First-principles data

hexagonal BaReH9 (P63/mmc, hexagonal)
functional: DFT (r2SCAN)
maximum phonon frequency: 2130 cm-1
phonon band center: 969 cm-1
Debye temperature from the first moment of the phonon density of states: 1859 K
largest phonon band gap: 757 cm-1
zero-point vibrational energy: 180.3 meV per atom
specific heat capacity at constant volume cV (T = 298 K): 0.332 kJ/(kg K)

monoclinic Sn3SeS3 (P21/m, monoclinic)
functional: r2SCAN+rVV10
remark: may be too low, without LO-TO splitting
maximum phonon frequency: 314 cm-1